Zn6CuMn [P4/mmm], ε_biax = -2% in the (001) plane by r²SCAN+rVV10 -> volume 13.4 Å³ per atom
CdPb4S5 [I4/mmm] by MACE-MPA-0 (machine-learned potential) -> lowest optical phonon at the zone centre (negative if imaginary) -74.52 cm⁻¹
rock-salt CaPo by DFT (r2SCAN) -> density 5.92 g/cm³, energy above competing phases -428 meV/atom, cohesive energy 3.77 eV/atom; vs measured: density = 6.04 g/cm³ (halite type)
Ga2CuIr4Cr [P4/mmm] by DFT (r2SCAN) -> shear modulus 104 GPa, Young's modulus 276 GPa, Poisson ratio 0.32, density 15.8 g/cm³, hydrostatic bulk modulus 255 GPa, universal anisotropy index 0.92
Na3AlAs2 [Ibam] by diffusion Monte Carlo on cohesion (with LDA's fixed nodes, against r²SCAN) -> correction by diffusion Monte Carlo to the cohesive energy -0.01 eV per atom
NaRb7Ge6Si2 [Pa-3] by DFT (r2SCAN) -> density 3.25 g/cm³, energy above competing phases -1 meV/atom, cohesive energy 2.68 eV/atom
ZnO [R3m], electrons by HSE06 + spin-orbit coupling -> highest power factor over relaxation time (300 K) 2.0 ×10¹⁰ W/(m K² s), highest power factor over relaxation time (600 K) 5.6 ×10¹⁰ W/(m K² s), highest power factor over relaxation time (900 K) 10 ×10¹⁰ W/(m K² s)
PuZnF5 [C2/c] by hybrid DFT (HSE06) -> calculated least direct gap 3.89 eV
VAlAc3S7 [P63] by DFT (r2SCAN) -> energy above hull 0.0 meV/atom, cohesive energy 5.43 eV/atom, density 5.53 g/cm³, formation energy with spin-orbit coupling -2.136 eV/atom
CrMnK3O8 [R3m], substitutional phosphorus on the chromium site by r²SCAN with HSE06 band edges (remark: further charges may be stable) -> unpaired electrons (charge 0) 1
CaMnIrP2 [I-4m2] by DFT (r2SCAN) -> magnetic moment 0.00 μB per atom
PbCoFe2 [F-43m] by PET-OMat-S (machine-learned potential) -> lowest optical phonon at the zone centre (negative if imaginary) 145.3 cm⁻¹